{"compound": "ordered SrAgAs0.5P0.5", "space_group": "P-6m2, No. 187", "method": "r2SCAN meta-GGA", "energy offset between the first and second valence bands [eV]": 0.00}
{"compound": "UZnPbO5", "space_group": "C2/c, No. 15", "method": "r2SCAN meta-GGA", "energy offset between the first and second valence bands [eV]": 0.00}